First-principles data

CuInW2O8 in C2/c, In on W's site; DFT-HSE06 (remark: further charges may be stable); (−/2−) double acceptor level above the valence band: 0.90 eV; (−/2−) double acceptor level below the conduction band: 0.79 eV; (2−/3−) triple acceptor level above the valence band: 1.47 eV; (2−/3−) triple acceptor level below the conduction band: 0.21 eV
zinc-blende ZnS in No. 216, arsenic substituting for sulfur; DD-RSH-CAM; (3+/2+) triple donor level above the valence band: 0.03 eV; (3+/2+) triple donor level below the conduction band: 4.06 eV; (2+/+) double donor level above the valence band: 0.51 eV; (2+/+) double donor level below the conduction band: 3.58 eV; (+/0) donor level above the valence band: 0.92 eV; (+/0) donor level below the conduction band: 3.16 eV
Ti2Ru3As2 in R3m, Si on As's site, site 3a at 0 0 0.25; DFT-HSE06; (0/−) acceptor level above the valence band: 0.00 eV; (0/−) acceptor level below the conduction band: 0.89 eV
Mg₂AsN₃ in No. 36, arsenic vacancy defect; DFT-HSE06 (remark: further charges may be stable); (3+/+) transition level above the valence band: 0.76 eV; (3+/+) transition level below the conduction band: 3.34 eV; (+/−) transition level above the valence band: 2.27 eV; (+/−) transition level below the conduction band: 1.83 eV; (−/2−) double acceptor level above the valence band: 3.75 eV; (−/2−) double acceptor level below the conduction band: 0.35 eV
Mg₃TeSe₂ in No. 9, magnesium interstitial; DFT-HSE06 (remark: further charges may be stable); (2+/+) double donor level above the valence band: 2.77 eV; (2+/+) double donor level below the conduction band: 0.47 eV; (+/0) donor level above the valence band: 3.04 eV; (+/0) donor level below the conduction band: 0.20 eV
cubic Y₂O₃ in No. 206, complex of germanium substituting for yttrium and nitrogen substituting for oxygen; DFT-HSE06; (0/2−) transition level above the valence band: 4.10 eV; (0/2−) transition level below the conduction band: 1.56 eV
glassy InGaZnO (atomic ratio In:Ga:Zn:O = 14.3:14.3:14.3:57.1), Li_Zn, mean over sites; DFT-r2SCAN (remark: the same calculation in HSE06 failed its lab check; a learned potential made the glass); (0/−) acceptor level above the valence band: 0.21 eV
high-pressure clinoenstatite (MgSiO₃), cerium substituting for magnesium, Wyckoff 4e, x = 0, y = 0.73, z = 0.25; r2SCAN with HSE06 band edges; (2+/+) double donor level above the valence band: 2.08 eV; (2+/+) double donor level below the conduction band: 4.56 eV; (+/−) transition level above the valence band: 5.99 eV; (−/3−) transition level above the valence band: 6.33 eV
Ca₂MgAs₂ in No. 36, chromium substituting for magnesium; r2SCAN+rVV10 with HSE06 band edges; (2+/+) double donor level above the valence band: 0.07 eV; (2+/+) double donor level below the conduction band: 1.83 eV; (+/0) donor level above the valence band: 0.47 eV; (+/0) donor level below the conduction band: 1.43 eV; (0/−) acceptor level above the valence band: 0.96 eV; (0/−) acceptor level below the conduction band: 0.94 eV
Hf₂TiS₆ in No. 12, hafnium interstitial; DD-RSH-CAM (remark: further charges may be stable); (+/0) donor level above the valence band: 1.52 eV; (+/0) donor level below the conduction band: 0.00 eV
CaAl4S7 in Pmn21, Al on Ca's site; DFT-HSE06; (+/0) donor level above the valence band: 2.29 eV; (+/0) donor level below the conduction band: 2.23 eV; (0/−) acceptor level above the valence band: 2.96 eV; (0/−) acceptor level below the conduction band: 1.56 eV
wurtzite GaN in P63mc, Ge on Ga's site next to Mn on Ga's site; DFT-HSE06; (2+/+) double donor level above the valence band: 0.44 eV; (2+/+) double donor level below the conduction band: 2.76 eV; (+/0) donor level above the valence band: 1.18 eV; (+/0) donor level below the conduction band: 2.01 eV
Ag₂GeO₃ in No. 19, gallium substituting for germanium; DFT-HSE06 (remark: further charges may be stable); (0/−) acceptor level above the valence band: 0.42 eV; (0/−) acceptor level below the conduction band: 0.89 eV
grossular (Ca₃Al₂Si₃O₁₂), lithium substituting for calcium; DD-RSH-CAM (remark: further charges may be stable); (0/−) acceptor level above the valence band: 2.55 eV; (0/−) acceptor level below the conduction band: 6.63 eV
Bi₂Mg₄O₉ in No. 165, bismuth antisite on the magnesium site, crystallographic site 4d, x/a = 1/3, y/b = 2/3, z/c = 0.02; r2SCAN with HSE06 band edges (remark: further charges may be stable); (3+/2+) triple donor level above the valence band: 1.60 eV; (2+/+) double donor level above the valence band: 1.81 eV; (2+/+) double donor level below the conduction band: 1.04 eV; (+/0) donor level above the valence band: 2.81 eV; (+/0) donor level below the conduction band: 0.04 eV
cristobalite-type BAsO₄ in No. 82, nitrogen substituting for oxygen; r2SCAN with HSE06 band edges (remark: further charges may be stable); (3+/+) transition level above the valence band: 1.09 eV; (3+/+) transition level below the conduction band: 5.77 eV; (+/0) donor level above the valence band: 1.33 eV; (+/0) donor level below the conduction band: 5.53 eV; (0/−) acceptor level above the valence band: 3.61 eV; (0/−) acceptor level below the conduction band: 3.25 eV